{"formula": "ScFePd6", "sg": "Fm-3m", "xc": "DFT (r2SCAN)", "magnetic moment per atom [μ_B/atom]": 0.5}
{"formula": "SrHf12C3N12", "sg": "C2/m", "xc": "DFT (r2SCAN)", "magnetic moment per atom [μ_B/atom]": 0.0}
{"formula": "orthorhombic intermetallic CrCo5", "sg": "Cmmm, orthorhombic", "xc": "DFT (r2SCAN)", "magnetic moment per atom [μ_B/atom]": 1.5}
{"formula": "monoclinic cesium bismuth copper chloride CsBiCuCl6", "sg": "C2, monoclinic", "xc": "r2SCAN+rVV10", "magnetic moment per atom [μ_B/atom]": 0.1}
{"formula": "hexagonal Nd2NCl", "sg": "P63/mmc, hexagonal", "xc": "DFT (r2SCAN)", "remark": "4f moments left out", "magnetic moment per atom [μ_B/atom]": 0.0}
{"formula": "CoSnO4", "sg": "P-1", "xc": "r2SCAN+U+rVV10", "magnetic moment per atom [μ_B/atom]": 0.0}
{"formula": "hexagonal Mg5(AsO4)3F", "sg": "P63/m, hexagonal", "xc": "DFT (r2SCAN)", "magnetic moment per atom [μ_B/atom]": 0.0}
{"formula": "cubic intermetallic GdCu2In", "sg": "Fm-3m, cubic", "xc": "DFT (r2SCAN)", "magnetic moment per atom [μ_B/atom]": 0.0}